{"compound": "HgZnSe2", "space_group": "No. 186", "method": "DFT (r2SCAN)", "remark": "doubtful: the gap is so narrow that the bands may be inverted", "m_h* (harmonic average over directions) [mₑ]": 0.082}
{"compound": "cadmium thiochromite thiospinel", "method": "DFT (r2SCAN)", "averaged Cd self-IFC [N/m]": 106, "averaged Cr self-IFC [N/m]": 190, "averaged S self-IFC [N/m]": 151}
{"compound": "GeIBr2", "space_group": "No. 12", "method": "r²SCAN+D3(BJ)", "CBM effective mass [mₑ]": 1.20}
{"compound": "Ti2CoIr2CuAl2", "space_group": "No. 115", "method": "DFT (r2SCAN)", "Co quadrupolar coupling magnitude [MHz]": 0.914, "highest-frequency Co NQR line [MHz]": 0.196, "principal EFG component V_zz at the Cu site [×10²¹ V/m²]": -0.32, "EFG asymmetry parameter η at the Cu site": 0.00, "Cu quadrupolar coupling magnitude [MHz]": 1.71, "highest-frequency Cu NQR line [MHz]": 0.857}
{"compound": "Ba3In(BO3)3", "space_group": "R-3", "method": "DFT (r2SCAN)", "u_rms,∥c(O, 298 K) [Å]": 0.088, "rms displacement of O perpendicular to c at 298 K [Å]": 0.098}
{"compound": "diamond cubic elemental silicon", "system": "pair made of the nitrogen interstitial and the oxygen interstitial", "method": "DFT (r2SCAN)", "(1+/1-) thermodynamic transition level above the valence band edge [eV]": 0.76}
{"compound": "Cu2CdSiSeS3", "space_group": "Cm", "system": "(001) surface, ending in half a plane of Cu over 2 S and, on the other side, ending in half a plane of Cu over SeS", "method": "DFT (r2SCAN)", "average surface energy [J/m2]": 0.36, "azimuthally averaged mean surface stress (tensile > 0) [N/m]": 0.0}
{"compound": "Sc5TiIr6", "space_group": "No. 71", "method": "DFT (r2SCAN)", "principal EFG component V_zz at the Ti site [×10²¹ V/m²]": -0.46, "EFG asymmetry parameter η at the Ti site": 0.47, "Ti quadrupolar coupling magnitude [MHz]": 2.73, "highest-frequency Ti NQR line [MHz]": 0.572}
{"compound": "Ni(O2)2F2", "space_group": "No. 29", "method": "hybrid DFT (HSE06)", "electronic part of the relative permittivity (ε_el)": 2.46, "refractive index (RI)": 1.57, "birefringence δ": 0.183, "reflectance in the transparent region below the gap": 0.049, "optical polarizability [Å³ per formula unit]": 6.99}
{"compound": "orthorhombic indium orthovanadate", "system": "V 2p core level, reference: vanadium, in space group 229", "method": "DFT (r2SCAN)", "binding energy E_B (E_VBM = 0) [eV]": 514.28, "core-level ΔE_b [eV]": 2.18, "core-level binding energy shift due to initial-state effects [eV]": 0.06, "final-state screening contribution to the chemical shift [eV]": 2.12}
{"compound": "cubic perovskite potassium trifluoronickelate", "method": "optB88-vdW", "shear modulus (isotropic average) [GPa]": 42.7, "orientation-averaged Young's modulus [GPa]": 109, "orientation-averaged Poisson's ratio": 0.282, "elastic stiffness c11 [GPa]": 158, "elastic stiffness c12 [GPa]": 46.1, "elastic stiffness c13 [GPa]": 46.1, "measured": "shear modulus = 45.6 GPa (cubic perovskite, 298 K, Hill average of measured single-crystal elastic constants, ultrasonic pulse), Poisson's ratio = 0.273 (cubic perovskite, 298 K, Hill average of measured single-crystal elastic constants, ultrasonic pulse)"}
{"compound": "TiS2Cl2", "space_group": "No. 12", "method": "r²SCAN+rVV10", "CBM effective mass [mₑ]": 4.00}
{"compound": "BaGa3Al4", "space_group": "No. 123", "method": "DFT (r2SCAN)", "Ba 5d partial density of states at the Fermi level per eV per Ba atom": 0.11, "Ga 4s partial density of states at the Fermi level per eV per Ga atom": 0.041, "Ga 4p partial density of states at the Fermi level per eV per Ga atom": 0.16, "Al 3p partial density of states at the Fermi level per eV per Al atom": 0.12}
{"compound": "ScZrNiRu", "space_group": "No. 216", "method": "DFT (r2SCAN)", "Sc 3d partial density of states at the Fermi level per eV per Sc atom": 0.40, "Zr 4d partial density of states at the Fermi level per eV per Zr atom": 0.66, "Ni 3d partial density of states at the Fermi level per eV per Ni atom": 0.56, "Ru 4d partial density of states at the Fermi level per eV per Ru atom": 0.35}
{"compound": "Sc6MnAs2", "system": "(10-10)-oriented slab, approximately 12 Å thick, indexed in the ordered unit cell, with Hf on the outermost Sc sites", "method": "DFT (PBEsol)", "⟨d_NN⟩ [Å]": 2.683, "thickness between the outermost atoms [Å]": 10.64, "d_NN between a substituted site and the rest of the film [Å]": 2.598}
{"compound": "KBa2USe5", "space_group": "No. 71", "method": "r²SCAN+rVV10 shifted to the HSE06 gap", "theoretical optical absorption onset relative to E_g [eV]": 0.13, "optical absorption edge at 10 μm⁻¹ (direct transitions only) [eV]": 2.25, "direct-transition absorption coefficient α(589 nm) [per μm]": 2.5, "ideal solar conversion efficiency of a 0.5 micron thick PV cell without phonon-assisted absorption [%]": 24.7}
{"compound": "Ni(111) on C(110) (diamond structure)", "method": "r²SCAN+rVV10", "separation between the metal and substrate slabs [Å]": 1.78}
{"compound": "AgCdTeBr", "space_group": "No. 160", "method": "r²SCAN+rVV10 shifted to the HSE06 gap", "theoretical optical absorption onset relative to E_g [eV]": 0.04, "optical absorption edge at 10 μm⁻¹ (direct transitions only) [eV]": 3.04, "direct-transition absorption coefficient α(589 nm) [per μm]": 3.1, "ideal solar conversion efficiency of a 0.5 micron thick PV cell without phonon-assisted absorption [%]": 26.1}
{"compound": "PbBiO2F", "space_group": "No. 11", "method": "HSE06+BSE", "refractive index at λ = 589 nm from the Bethe–Salpeter equation": 2.422}
{"compound": "scheelite-type YVO4", "space_group": "I41/a", "method": "DFT (PBEsol)", "m_h* (harmonic average over directions) [mₑ]": 2.088}
{"compound": "PrNi9In2", "space_group": "P4/mbm", "method": "DFT (r2SCAN)", "total magnetic moment without the 4f contribution [μB per formula unit]": 0.00}
{"compound": "Ca2Rh2As", "space_group": "No. 43", "method": "DFT (r2SCAN)", "V/N [Å³ per atom]": 20.8}
{"compound": "ScIn2AlN4", "space_group": "No. 10", "method": "DFT (PBEsol)", "polycrystalline shear wave velocity [km s⁻¹]": 4.216, "θ_D^el [K]": 623.1}
{"compound": "VRuGe", "space_group": "No. 164", "method": "DFT (r2SCAN)", "Curie temperature T_C [K]": 613, "magnetic transition temperature (MFA) [K]": 893, "T_CW [K]": -511, "magnon bandwidth [meV]": 584}